With DFT (r2SCAN), we obtain for Y8AsPS4 in Amm2 a density of states N(E) averaged over approximately E_F ± 0.4 eV of 0.531 states/eV per atom.
With hybrid DFT (HSE06), we obtain for V_Y⁰ in BaYCo₄P₄ in P4/mmm, no. 123 (40 atoms/cell) (remark: doubtful: the cells may be in different spin or electronic states, so their differences needn't come from the stated change) a density of states N(E) averaged over approximately E_F ± 0.4 eV of 0.335 states/eV per atom.
With HISS, we obtain for ordered Hf₂Ta₀.₅Nb₀.₅C₃ in C2/m, no. 12 a density of states N(E) averaged over approximately E_F ± 0.4 eV of 0.174 states/eV per atom.
With r2SCAN+D3(BJ), we obtain for C₁₀H₆As₄O₄ in Fmmm, no. 69 a density of states N(E) averaged over approximately E_F ± 0.4 eV of 0.053 states/eV per atom.
Calculations on Pt_Pd (site 2 of 2) in Zr₈RhPd₃ in P4/mmm, no. 123 (on 1 of 12 sublattice sites) with BEEF-vdW yield a density of states N(E) averaged over approximately E_F ± 0.4 eV of 0.776 states/eV per atom.
With r2SCAN+D3(BJ), we obtain for ordered Ta₀.₂₅Nb₀.₇₅S₂ in R3m, no. 160 (remark: doubtful: the cells may differ in a second way, such as a distortion that only some of them made, so their differences needn't come from the stated change) a density of states N(E) averaged over approximately E_F ± 0.4 eV of 0.605 states/eV per atom and a TaS₂–NbS₂ mixing energy (R3m endmembers as reference) of -7.142 meV/atom.
Calculations on Zr substituting for Ti in Ti2ZnSn in I4/mmm (1 in 18) with DFT (r2SCAN) yield a density of states N(E) averaged over approximately E_F ± 0.4 eV of 0.701 states/eV per atom.
With DFT-PBEsol, we obtain for RuCo₂Ni in P6̄m2, no. 187 a density of states N(E) averaged over approximately E_F ± 0.4 eV of 1.250 states/eV per atom, a spin polarization near the Fermi level of -27.01 % and a largest on-site spin moment of 1.345 Bohr magnetons.
With r2SCAN+D3(BJ)+SOC, we obtain for Ti_Zr in Hf₃Zr₃In in P6₃/m, no. 176 (on 1 of 12 sublattice sites) a density of states N(E) averaged over approximately E_F ± 0.4 eV of 0.950 states/eV per atom.
With r2SCAN+SOC, we obtain for a neutral Sn vacancy in Hf5AlSn2 in C2/c (32-atom cell) a density of states N(E) averaged over approximately E_F ± 0.4 eV of 0.828 states/eV per atom.
Calculations on CaPd₂P₂ in P2/m, no. 10 with DFT (r2SCAN) yield a density of states N(E) averaged over approximately E_F ± 0.4 eV of 0.341 states/eV per atom.
With DFT (r2SCAN), we obtain for NaLuTe₂ in P3m1, no. 156 (P3m1 configuration, 38% heteroatomic pairs) a density of states N(E) averaged over approximately E_F ± 0.4 eV of 0.213 states/eV per atom and a relative energy vs. P63/mmc ordering of 173.5 meV/atom.